Simulation summary

We ran r2SCAN with HSE06 band edges on Bi_{i} in russellite Bi2WO6 (remark: further charges may be stable) and found that its E_ZPL (electron capture, initial charge +5) is 2.01 eV, its dFC (electron capture, initial charge state +5) is 0.86 eV, its ⟨ħω⟩ (e⁻ capture, initial q = +5) is 61 meV and its spectral width of the emission at T = 300 K (e⁻ capture, initial q = +5) is 0.59 eV. When Ba_{i} in Ba1 O9 Ti4 (Pmmn, no. 59) is calculated with r2SCAN with HSE06 band edges (remark: further charges may be stable), the zero-phonon line for hole capture in charge state +1 is 3.90 eV, the structural relaxation energy after a defect of charge +1 captures a hole is 0.71 eV, the mean phonon energy of the q → q + 1 hole-capture transition with q = +1 is 89 meV, the lower bound on the electron–phonon coupling strength (Huang–Rhys S) for hole capture at defect charge +1 is 8.0, the classical energy barrier for hole capture by multiphonon emission at charge +1 is 3.62 eV and the luminescence peak if a centre of charge +1 captures a hole radiatively is 3.20 eV. When V_{Sb} in Ga3 O14 Sb1 Si2 Sr3 (P321, no. 150) is calculated with r2SCAN with HSE06 band edges, the E_ZPL (electron capture, initial charge -1) is 2.77 eV and the dFC (electron capture, initial charge state -1) is 3.62 eV. We ran r2SCAN with HSE06 band edges on Si_{Zn} in melilite-type Sr2ZnSi2O7 (remark: further charges may be stable) and found that its zero-phonon line for hole capture in charge state 0 is 4.34 eV, its structural relaxation energy after a defect of charge 0 captures a hole is 1.94 eV, its mean phonon energy of the q → q + 1 hole-capture transition with q = 0 is 65 meV, its lower bound on the electron–phonon coupling strength (Huang–Rhys S) for hole capture at defect charge 0 is 29.8, its classical energy barrier for hole capture by multiphonon emission at charge 0 is 0.75 eV and its luminescence peak if a centre of charge 0 captures a hole radiatively is 2.41 eV. When As_{O} in ordered Hf0.5Zr0.5O2 (P2_1, no. 4) (Wyckoff position 2a (0.43, 0.14, 0.37)) is calculated with r2SCAN with HSE06 band edges (remark: further charges may be stable), the zero-phonon line for hole capture in charge state -1 is 3.28 eV, the mean phonon energy of the q → q + 1 hole-capture transition with q = -1 is 58 meV and the luminescence peak if a centre of charge -1 captures a hole radiatively is 2.39 eV. We ran r2SCAN+rVV10 with HSE06 band edges on V_{Se} in ordered WSe0.5S1.5 (Pm, no. 6) and found that its zero-phonon line for hole capture in charge state -1 is 1.04 eV, its structural relaxation energy after a defect of charge -1 captures a hole is 0.10 eV, its mean phonon energy of the q → q + 1 hole-capture transition with q = -1 is 20 meV, its lower bound on the electron–phonon coupling strength (Huang–Rhys S) for hole capture at defect charge -1 is 4.8, its classical energy barrier for hole capture by multiphonon emission at charge -1 is 2.28 eV and its luminescence peak if a centre of charge -1 captures a hole radiatively is 0.94 eV. When Cr on Nb's site in Sr2InNbO6 (P21/c) is calculated with r2SCAN with HSE06 band edges (remark: further charges may be stable), the zero-phonon line for hole capture in charge state -2 is 2.97 eV, the structural relaxation energy after a defect of charge -2 captures a hole is 0.91 eV, the mean phonon energy of the q → q + 1 hole-capture transition with q = -2 is 73 meV, the lower bound on the electron–phonon coupling strength (Huang–Rhys S) for hole capture at defect charge -2 is 12.6, the classical energy barrier for hole capture by multiphonon emission at charge -2 is 1.15 eV and the luminescence peak if a centre of charge -2 captures a hole radiatively is 2.05 eV. We ran r2SCAN with HSE06 band edges on Nd on Na's site in K5Na3Mo4O16 (P1) (site 1a at 0.72 0.38 0.59) (remark: further charges may be stable) and found that its zero-phonon line for hole capture in charge state +1 is 4.52 eV, its structural relaxation energy after a defect of charge +1 captures a hole is 0.43 eV, its mean phonon energy of the q → q + 1 hole-capture transition with q = +1 is 83 meV, its lower bound on the electron–phonon coupling strength (Huang–Rhys S) for hole capture at defect charge +1 is 5.1, its classical energy barrier for hole capture by multiphonon emission at charge +1 is 9.84 eV and its luminescence peak if a centre of charge +1 captures a hole radiatively is 4.09 eV. We ran r2SCAN with HSE06 band edges on Al on Ta's site in CaAlTaO5 (C2/c) and found that its E_ZPL (electron capture, initial charge -1) is 3.56 eV, its dFC (electron capture, initial charge state -1) is 1.20 eV, its ⟨ħω⟩ (e⁻ capture, initial q = -1) is 71 meV, its lower-bound Huang-Rhys factor for capture of an electron by the defect with charge -1 is 16.9, its classical barrier height Eb for radiationless electron capture at defect charge -1 is 1.15 eV and its luminescence peak if a centre of charge -1 captures an electron radiatively is 2.36 eV. We ran r2SCAN with HSE06 band edges on Sn_{Te} in O9 P2 Te2 (Cc, no. 9) (Wyckoff position 4a (0.03, 0.47, 0.06)) (remark: further charges may be stable) and found that its zero-phonon line for hole capture in charge state -1 is 3.21 eV, its structural relaxation energy after a defect of charge -1 captures a hole is 1.71 eV, its mean phonon energy of the q → q + 1 hole-capture transition with q = -1 is 59 meV, its lower bound on the electron–phonon coupling strength (Huang–Rhys S) for hole capture at defect charge -1 is 28.8, its classical energy barrier for hole capture by multiphonon emission at charge -1 is 0.33 eV and its luminescence peak if a centre of charge -1 captures a hole radiatively is 1.50 eV. When V_{O} in ZnAl2O4 spinel is calculated with DD-RSH-CAM (remark: further charges may be stable), the zero-phonon line for hole capture in charge state +1 is 4.29 eV, the structural relaxation energy after a defect of charge +1 captures a hole is 1.62 eV, the mean phonon energy of the q → q + 1 hole-capture transition with q = +1 is 60 meV, the lower bound on the electron–phonon coupling strength (Huang–Rhys S) for hole capture at defect charge +1 is 27.0, the classical energy barrier for hole capture by multiphonon emission at charge +1 is 1.11 eV and the luminescence peak if a centre of charge +1 captures a hole radiatively is 2.68 eV. When Li_{Sr} in Ca1 F1 N1 Sr1 (R3m, no. 160) is calculated with r2SCAN with HSE06 band edges (remark: further charges may be stable), the E_ZPL (electron capture, initial charge 0) is 2.06 eV, the dFC (electron capture, initial charge state 0) is 0.60 eV, the ⟨ħω⟩ (e⁻ capture, initial q = 0) is 45 meV, the lower-bound Huang-Rhys factor for capture of an electron by the defect with charge 0 is 13.3, the classical barrier height Eb for radiationless electron capture at defect charge 0 is 0.88 eV and the luminescence peak if a centre of charge 0 captures an electron radiatively is 1.46 eV. We ran r2SCAN+rVV10 with HSE06 band edges on V_{Ga} in Ga2 Se2 Te1 (I4_1md, no. 109) and found that its zero-phonon line for hole capture in charge state -2 is 1.79 eV, its structural relaxation energy after a defect of charge -2 captures a hole is 0.87 eV, its mean phonon energy of the q → q + 1 hole-capture transition with q = -2 is 9 meV, its lower bound on the electron–phonon coupling strength (Huang–Rhys S) for hole capture at defect charge -2 is 94.1, its classical energy barrier for hole capture by multiphonon emission at charge -2 is 0.24 eV and its luminescence peak if a centre of charge -2 captures a hole radiatively is 0.92 eV. When Al_{Si} in Ba2 O8 Si3 (P2_1/c, no. 14) (Wyckoff 4e, x = 0.47, y = 0.68, z = 0.31) is calculated with r2SCAN with HSE06 band edges, the E_ZPL (electron capture, initial charge 0) is 5.05 eV, the dFC (electron capture, initial charge state 0) is 1.28 eV, the ⟨ħω⟩ (e⁻ capture, initial q = 0) is 63 meV, the lower-bound Huang-Rhys factor for capture of an electron by the defect with charge 0 is 20.2, the classical barrier height Eb for radiationless electron capture at defect charge 0 is 2.79 eV and the luminescence peak if a centre of charge 0 captures an electron radiatively is 3.77 eV. When S_{Al} in Al2 Mg1 S4 (Pnma, no. 62) (4c position, (x, y, z) = (0.41, 0.25, 0.91)) is calculated with r2SCAN with HSE06 band edges, the E_ZPL (electron capture, initial charge 0) is 1.99 eV, the dFC (electron capture, initial charge state 0) is 0.56 eV, the ⟨ħω⟩ (e⁻ capture, initial q = 0) is 38 meV, the lower-bound Huang-Rhys factor for capture of an electron by the defect with charge 0 is 14.7, the classical barrier height Eb for radiationless electron capture at defect charge 0 is 0.91 eV and the luminescence peak if a centre of charge 0 captures an electron radiatively is 1.43 eV. When Br vacancy in C6H7BrO3 (P212121) is calculated with r2SCAN+rVV10 with HSE06 band edges, the zero-phonon line for hole capture in charge state -1 is 3.95 eV, the structural relaxation energy after a defect of charge -1 captures a hole is 0.78 eV, the mean phonon energy of the q → q + 1 hole-capture transition with q = -1 is 109 meV, the classical energy barrier for hole capture by multiphonon emission at charge -1 is 3.24 eV, the luminescence peak if a centre of charge -1 captures a hole radiatively is 3.18 eV and the free-to-bound emission linewidth at 300 K (hole capture in charge state -1) is 0.70 eV. We ran r2SCAN with HSE06 band edges on O vacancy in CaSc2O4 (Fd-3m) (remark: further charges may be stable) and found that its zero-phonon line for hole capture in charge state +1 is 2.95 eV, its structural relaxation energy after a defect of charge +1 captures a hole is 0.91 eV, its mean phonon energy of the q → q + 1 hole-capture transition with q = +1 is 59 meV, its lower bound on the electron–phonon coupling strength (Huang–Rhys S) for hole capture at defect charge +1 is 15.3, its classical energy barrier for hole capture by multiphonon emission at charge +1 is 1.14 eV and its luminescence peak if a centre of charge +1 captures a hole radiatively is 2.04 eV. We ran r2SCAN+rVV10 with HSE06 band edges on Te_{Cd} in ordered Hg0.25Cd0.75Te (P-4m2, no. 115) (2f position, fractional coordinates 0.5, 0.5, 0.25) (remark: further charges may be stable) and found that its E_ZPL (electron capture, initial charge +1) is 0.79 eV, its dFC (electron capture, initial charge state +1) is 0.43 eV, its ⟨ħω⟩ (e⁻ capture, initial q = +1) is 12 meV, its lower-bound Huang-Rhys factor for capture of an electron by the defect with charge +1 is 34.5, its classical barrier height Eb for radiationless electron capture at defect charge +1 is 0.08 eV and its luminescence peak if a centre of charge +1 captures an electron radiatively is 0.36 eV. We ran r2SCAN with HSE06 band edges on C on N's site in Ge2ON2 (Cmc21) (remark: further charges may be stable) and found that its zero-phonon line for hole capture in charge state -1 is 2.53 eV, its structural relaxation energy after a defect of charge -1 captures a hole is 0.80 eV, its mean phonon energy of the q → q + 1 hole-capture transition with q = -1 is 61 meV, its lower bound on the electron–phonon coupling strength (Huang–Rhys S) for hole capture at defect charge -1 is 13.2, its classical energy barrier for hole capture by multiphonon emission at charge -1 is 0.93 eV and its luminescence peak if a centre of charge -1 captures a hole radiatively is 1.73 eV. We ran r2SCAN with HSE06 band edges on Sn_{Bi} in Bi1 Lu1 O3 (C2/c, no. 15) and found that its E_ZPL (electron capture, initial charge 0) is 2.05 eV, its dFC (electron capture, initial charge state 0) is 1.26 eV, its ⟨ħω⟩ (e⁻ capture, initial q = 0) is 45 meV, its lower-bound Huang-Rhys factor for capture of an electron by the defect with charge 0 is 27.8, its classical barrier height Eb for radiationless electron capture at defect charge 0 is 0.12 eV and its luminescence peak if a centre of charge 0 captures an electron radiatively is 0.79 eV. When Rb_{Sm} in Mo2 O8 Rb1 Sm1 (Pbcn, no. 60) is calculated with r2SCAN with HSE06 band edges (remark: further charges may be stable), the E_ZPL (electron capture, initial charge -1) is 2.74 eV, the dFC (electron capture, initial charge state -1) is 1.49 eV, the ⟨ħω⟩ (e⁻ capture, initial q = -1) is 59 meV, the lower-bound Huang-Rhys factor for capture of an electron by the defect with charge -1 is 25.2, the classical barrier height Eb for radiationless electron capture at defect charge -1 is 0.27 eV and the luminescence peak if a centre of charge -1 captures an electron radiatively is 1.26 eV. When V_{Mg} in Mg6 O8 Sn1 (Fm-3m, no. 225) is calculated with r2SCAN with HSE06 band edges (remark: The perfect crystal gains by a distortion that a defect or a carrier set off in another calculation, so it is probably unstable at 0 K, and these numbers are for the undistorted form), the E_ZPL (electron capture, initial charge -1) is 3.56 eV, the dFC (electron capture, initial charge state -1) is 1.27 eV, the ⟨ħω⟩ (e⁻ capture, initial q = -1) is 61 meV, the lower-bound Huang-Rhys factor for capture of an electron by the defect with charge -1 is 20.9, the classical barrier height Eb for radiationless electron capture at defect charge -1 is 1.04 eV and the luminescence peak if a centre of charge -1 captures an electron radiatively is 2.29 eV. We ran r2SCAN with HSE06 band edges on F_{O} in double perovskite Ca2MgWO6 (Wyckoff 4e, x = 0.26, y = 0.72, z = 0.45) (remark: further charges may be stable) and found that its zero-phonon line for hole capture in charge state 0 is 3.79 eV, its structural relaxation energy after a defect of charge 0 captures a hole is 1.09 eV, its mean phonon energy of the q → q + 1 hole-capture transition with q = 0 is 78 meV, its lower bound on the electron–phonon coupling strength (Huang–Rhys S) for hole capture at defect charge 0 is 14.1, its classical energy barrier for hole capture by multiphonon emission at charge 0 is 1.67 eV and its luminescence peak if a centre of charge 0 captures a hole radiatively is 2.70 eV. We ran r2SCAN with HSE06 band edges on V_{O} in Ag1 As1 Hf1 O5 (C2/c, no. 15) (Wyckoff 4e, x = 0, y = 0.07, z = 0.25) (remark: further charges may be stable; The perfect crystal gains by a distortion that a defect or a carrier set off in another calculation, so it is probably unstable at 0 K, and these numbers are for the undistorted form) and found that its zero-phonon line for hole capture in charge state +1 is 2.56 eV, its structural relaxation energy after a defect of charge +1 captures a hole is 1.17 eV, its mean phonon energy of the q → q + 1 hole-capture transition with q = +1 is 43 meV, its classical energy barrier for hole capture by multiphonon emission at charge +1 is 0.41 eV, its luminescence peak if a centre of charge +1 captures a hole radiatively is 1.38 eV and its free-to-bound emission linewidth at 300 K (hole capture in charge state +1) is 0.64 eV. We ran r2SCAN with HSE06 band edges on K on Ba's site in Ba3SrSb2O9 (P-1) (site 2i at 0.36 0.68 0.6) (remark: further charges may be stable) and found that its E_ZPL (electron capture, initial charge 0) is 3.93 eV, its dFC (electron capture, initial charge state 0) is 1.61 eV, its ⟨ħω⟩ (e⁻ capture, initial q = 0) is 52 meV, its classical barrier height Eb for radiationless electron capture at defect charge 0 is 0.83 eV, its luminescence peak if a centre of charge 0 captures an electron radiatively is 2.32 eV and its spectral width of the emission at T = 300 K (e⁻ capture, initial q = 0) is 0.78 eV. When Sm_{La} in Al1 La1 O3 (Cmcm, no. 63) (Wyckoff 8e, x = 0.33, y = 0, z = 0) is calculated with r2SCAN with HSE06 band edges, the E_ZPL (electron capture, initial charge +1) is 5.19 eV, the dFC (electron capture, initial charge state +1) is 1.35 eV, the ⟨ħω⟩ (e⁻ capture, initial q = +1) is 52 meV, the lower-bound Huang-Rhys factor for capture of an electron by the defect with charge +1 is 25.9, the classical barrier height Eb for radiationless electron capture at defect charge +1 is 2.72 eV and the luminescence peak if a centre of charge +1 captures an electron radiatively is 3.84 eV. We ran r2SCAN+rVV10 with HSE06 band edges on V_{Se} in ordered Bi2Se0.5S2.5 (C2/m, no. 12) (remark: further charges may be stable) and found that its zero-phonon line for hole capture in charge state +1 is 0.72 eV, its structural relaxation energy after a defect of charge +1 captures a hole is 0.30 eV, its mean phonon energy of the q → q + 1 hole-capture transition with q = +1 is 16 meV, its classical energy barrier for hole capture by multiphonon emission at charge +1 is 0.15 eV, its luminescence peak if a centre of charge +1 captures a hole radiatively is 0.42 eV and its free-to-bound emission linewidth at 300 K (hole capture in charge state +1) is 0.30 eV. We ran r2SCAN with HSE06 band edges on Hf_{i} in cotunnite HfO2 (remark: further charges may be stable) and found that its zero-phonon line for hole capture in charge state +3 is 2.58 eV, its structural relaxation energy after a defect of charge +3 captures a hole is 1.16 eV, its luminescence peak if a centre of charge +3 captures a hole radiatively is 1.42 eV and its free-to-bound emission linewidth at 300 K (hole capture in charge state +3) is 0.63 eV. We ran r2SCAN+rVV10 with HSE06 band edges on Se_{Cd} in ordered CdSe0.25S0.75 (R3m, no. 160) (Wyckoff position 3a (0, 0, 0.5)) (remark: further charges may be stable) and found that its E_ZPL (electron capture, initial charge +1) is 1.34 eV, its dFC (electron capture, initial charge state +1) is 0.58 eV, its ⟨ħω⟩ (e⁻ capture, initial q = +1) is 23 meV, its lower-bound Huang-Rhys factor for capture of an electron by the defect with charge +1 is 24.8, its classical barrier height Eb for radiationless electron capture at defect charge +1 is 0.24 eV and its luminescence peak if a centre of charge +1 captures an electron radiatively is 0.75 eV. We ran r2SCAN with HSE06 band edges on As_{Si} in alpha-quartz SiO2 (P3_221, no. 154) and found that its zero-phonon line for hole capture in charge state 0 is 4.21 eV, its structural relaxation energy after a defect of charge 0 captures a hole is 2.44 eV, its mean phonon energy of the q → q + 1 hole-capture transition with q = 0 is 62 meV, its lower bound on the electron–phonon coupling strength (Huang–Rhys S) for hole capture at defect charge 0 is 39.1, its classical energy barrier for hole capture by multiphonon emission at charge 0 is 0.32 eV and its luminescence peak if a centre of charge 0 captures a hole radiatively is 1.77 eV. We ran r2SCAN with HSE06 band edges on Eu_{Ag} in cubic Ag2O (Pn-3m, no. 224) (remark: further charges may be stable) and found that its E_ZPL (electron capture, initial charge +2) is 0.96 eV, its dFC (electron capture, initial charge state +2) is 0.08 eV, its luminescence peak if a centre of charge +2 captures an electron radiatively is 0.88 eV and its spectral width of the emission at T = 300 K (e⁻ capture, initial q = +2) is 0.15 eV. When Al_{i} in Al1 Ba3 F9 (Pnma, no. 62) is calculated with r2SCAN with HSE06 band edges (remark: further charges may be stable), the zero-phonon line for hole capture in charge state 0 is 6.30 eV, the structural relaxation energy after a defect of charge 0 captures a hole is 1.17 eV, the luminescence peak if a centre of charge 0 captures a hole radiatively is 5.13 eV and the free-to-bound emission linewidth at 300 K (hole capture in charge state 0) is 0.66 eV.